DFT results

crystal	symmetry	case	functional	remark	result
silver gold gallium telluride (AgAuGa2Te4)	I-4, #82	electrons in the conduction band	HSE06+SOC	-	highest power factor over relaxation time (with a coefficient of at least 100 microvolt per K, 600 K) 2.5 ×10¹⁰ W/(m K² s); highest power factor over relaxation time (with a coefficient of at least 100 microvolt per K, 900 K) 6.1 ×10¹⁰ W/(m K² s)
SrSnB2S6	R-3, #148	-	r2SCAN shifted to the HSE06 gap	-	computed onset above band gap 0.15 eV; onset of direct absorption at 10 per μm 2.67 eV; direct absorption at 589 nm 0.00 per μm; efficiency of an ideal solar cell 0.5 μm thick by direct absorption 17.3 %
cesium aluminum telluride (CsAlTe2)	C2/c, #15	-	r2SCAN	-	formation energy -1.0 eV per atom
Sn3GeO5	P21, #4	-	r2SCAN+SOC	-	undoped Seebeck coefficient (900 K) -59 μV/K
diopside-type CaMgGe2O6 (0 1 0)	-	top layer 2 O, then Ca	r2SCAN	-	surface energy 1.0 J/m²
indium titanium oxide (In2TiO5)	Pnma, #62	Ti(i)	r2SCAN with HSE06 band edges	further charges may be stable	transition level above valence band (+4/+3) 2.93 eV
intermetallic CoGaSn	I4/mmm, #139	-	r2SCAN	-	electrons per atom (filled shells, Co 3d) 8.1; band centre from the Fermi level (filled shells, Co 3d) -1.71 eV; electrons per atom (filled shells, Ga 4s) 1.1; band centre from the Fermi level (filled shells, Ga 4s) -7.28 eV; electrons per atom (filled shells, Ga 4p) 2.2; band centre from the Fermi level (filled shells, Ga 4p) -5.00 eV
4H-SiC	P63mc, #186	nearest-neighbor B(Si)–S(C) pair	HSE06	-	net spin moment (charge +1) 0 μB; net spin moment (charge 0) 1 μB
Ti3C2N	Immm, #71	-	r2SCAN	-	rms displacement at 298 K (Ti, a) 0.052 Å; rms displacement at 298 K (Ti, b) 0.053 Å; rms displacement at 298 K (Ti, c) 0.051 Å; rms displacement at 298 K (C, a) 0.056 Å; rms displacement at 298 K (C, b) 0.056 Å; rms displacement at 298 K (C, c) 0.056 Å
CuInW2O8	C2/c	In on Cu's site	r2SCAN with HSE06 band edges	further charges may be stable	unpaired electrons (charge +2) 0.00; unpaired electrons (charge +1) 1
ScAsS3	Pnma, #62	S(i)	r2SCAN+rVV10 with HSE06 band edges	further charges may be stable	transition level above valence band (+2/0) 0.77 eV; transition level below conduction band (+2/0) 0.82 eV
intermetallic CdIrNiPb	F-43m, #216	-	r2SCAN	-	lowest optical phonon at the zone centre (negative if imaginary) 68.82 cm⁻¹
In3YSb2Se6	Cm, #8	-	HSE06	-	volume 30 Å³ per atom
CuAu3	Pm-3m	-	r2SCAN	-	elastic constant (C11) 178 GPa; elastic constant (C12) 143 GPa; elastic constant (C44) 38.0 GPa
SnGeSi2O8	Pm, #6	fixed TiGeSi2O8 cell	LAK	-	computed band gap 4.1 eV
Hf4MnPd3	P4/mmm	-	r2SCAN	-	computed band gap 0.0 eV